DFT results

Mg6ZnGa [I4/mmm] by DFT (r2SCAN) => bulk modulus B 45 GPa
CoNiSi4 [R-3m] by DFT (PBEsol) => bulk modulus B 183 GPa
Fe3Ir2 [I4/mmm] by DFT (r2SCAN) => bulk modulus B 230 GPa
HfZrTa2Ge2 [I4mm] by DFT (r2SCAN) => bulk modulus B 164 GPa
Sr2SiB2O7 [P-421m] by DFT (r2SCAN) => bulk modulus B 145 GPa
MgAu6Ga [P4/mmm] by DFT (r2SCAN) => bulk modulus B 127 GPa
BaMgTiTe4 [I-4] by DFT (r2SCAN) => bulk modulus B 21 GPa
BaHfV2O8 [P-3m1] by BEEF-vdW => bulk modulus B 64 GPa
Ta4InSiC2 [P-6m2] by DFT (r2SCAN) => bulk modulus B 206 GPa
ordered YMg0.5Zn1.5 [P-3m1] by DFT (r2SCAN) => bulk modulus B 64 GPa
Sc4ON [Imma] by DFT (r2SCAN) => bulk modulus B 112 GPa
alumina [P-31m] by DFT (r2SCAN) => bulk modulus B 88 GPa [measured: Al2O3 (phase not stated): bulk modulus = 253 GPa]
HoCoGa [Pnma] by DFT (r2SCAN) => bulk modulus B 83 GPa
C10H20CdN10O10 [P-1] by r2SCAN+rVV10 => bulk modulus B 25 GPa
TlBa3N3 [P63/m] by DFT (r2SCAN) => bulk modulus B 54 GPa
Mn2PdGe [P4/mmm] by hybrid DFT (HSE06) => bulk modulus B 105 GPa